Calculated properties

According to r2SCAN meta-GGA, Sc8CoAl3 [P63mc, no. 186] has a Sc-3d N(EF) per eV per Sc atom of 0.22, a Co-3d N(EF) per eV per Co atom of 0.099 and an Al-3p N(EF) per eV per Al atom of 0.099.
According to r2SCAN meta-GGA, Mg2Rh5ZnB2 [P4/mbm] has a Rh-4d N(EF) per eV per Rh atom of 0.39, a Zn-3d N(EF) per eV per Zn atom of 0.018 and a B-2p N(EF) per eV per B atom of 0.16.
According to r2SCAN meta-GGA, Ca2Cu3ZnAl4 [P-4m2, no. 115] has a Ca-3d N(EF) per eV per Ca atom of 0.46, a Cu-3d N(EF) per eV per Cu atom of 0.096, a Zn-3d N(EF) per eV per Zn atom of 0.015 and an Al-3p N(EF) per eV per Al atom of 0.55.
At the r2SCAN meta-GGA level, Ti8Mo2Fe [C2/m, no. 12] shows a Ti-3d N(EF) per eV per Ti atom of 0.91, a Mo-4d N(EF) per eV per Mo atom of 0.45 and a Fe-3d N(EF) per eV per Fe atom of 0.46.
According to r2SCAN meta-GGA, Hf2Cr4Si5 [Ibam, no. 72] has a Hf-5d N(EF) per eV per Hf atom of 0.51, a Cr-3d N(EF) per eV per Cr atom of 0.81 and a Si-3p N(EF) per eV per Si atom of 0.092.
According to r2SCAN meta-GGA, Ti4Nb3Al9 [P4/mmm, no. 123] has a Ti-3d N(EF) per eV per Ti atom of 1.17, a Nb-4d N(EF) per eV per Nb atom of 0.80 and an Al-3p N(EF) per eV per Al atom of 0.17.
According to r2SCAN meta-GGA, PtZn2 [Cmcm, no. 63] has a Pt-5d N(EF) per eV per Pt atom of 0.15 and a Zn-3d N(EF) per eV per Zn atom of 0.006.
At the r2SCAN meta-GGA level, ThNiCd [Cmcm, no. 63] shows a Th-6d N(EF) per eV per Th atom of 0.62, a Th-5f N(EF) per eV per Th atom of 0.21, a Ni-3d N(EF) per eV per Ni atom of 0.21 and a Cd-4d N(EF) per eV per Cd atom of 0.006.
At the r2SCAN meta-GGA level, Ca2PdGa10 [I4/mmm] shows a Ca-3d N(EF) per eV per Ca atom of 0.22, a Pd-4d N(EF) per eV per Pd atom of 0.090, a Ga-4s N(EF) per eV per Ga atom of 0.054 and a Ga-4p N(EF) per eV per Ga atom of 0.23.
According to r2SCAN+rVV10, Ag2InBi2 [P21/m, no. 11] has an Ag-4d N(EF) per eV per Ag atom of 0.041, an In-5s N(EF) per eV per In atom of 0.084, an In-5p N(EF) per eV per In atom of 0.41, a Bi-6s N(EF) per eV per Bi atom of 0.038 and a Bi-6p N(EF) per eV per Bi atom of 0.41.
According to r2SCAN meta-GGA, MgCu4 [I4/m] has a Cu-3d N(EF) per eV per Cu atom of 0.081.
At the r2SCAN meta-GGA level, NdCo3Ga2 [P6/mmm, no. 191] shows a Nd-5d N(EF) per eV per Nd atom of 0.39, a Co-3d N(EF) per eV per Co atom of 0.81, a Ga-4s N(EF) per eV per Ga atom of 0.022 and a Ga-4p N(EF) per eV per Ga atom of 0.27.
At the r2SCAN+rVV10 level, CsNiUSe3 [Cmcm, no. 63] shows a Ni-3d N(EF) per eV per Ni atom of 0.59, a U-6d N(EF) per eV per U atom of 0.10, a U-5f N(EF) per eV per U atom of 0.98 and a Se-4p N(EF) per eV per Se atom of 0.074.
At the r2SCAN meta-GGA level, Pd20Sb7 [R-3, no. 148] shows a Pd-4d N(EF) per eV per Pd atom of 0.25, a Sb-5s N(EF) per eV per Sb atom of 0.071 and a Sb-5p N(EF) per eV per Sb atom of 0.37.
According to r2SCAN meta-GGA, Ti6VRu5 [Immm, no. 71] has a Ti-3d N(EF) per eV per Ti atom of 0.43, a V-3d N(EF) per eV per V atom of 0.65 and a Ru-4d N(EF) per eV per Ru atom of 0.15.
At the r2SCAN meta-GGA level, Y3AuSn3 [C2/m, no. 12] shows an Y-4d N(EF) per eV per Y atom of 0.67, an Au-5d N(EF) per eV per Au atom of 0.083, a Sn-5s N(EF) per eV per Sn atom of 0.015 and a Sn-5p N(EF) per eV per Sn atom of 0.23.